Computed values

Ca2VO4(O2) in P21/c (temperature: 300) was studied in Boltzmann equation in PET-OMat, on a structure that the potential relaxed and DFT didn't, where its MLIP-predicted mean relative line width of the phonon modes at 300 K from the Peierls-Boltzmann equation equals 15.11 %.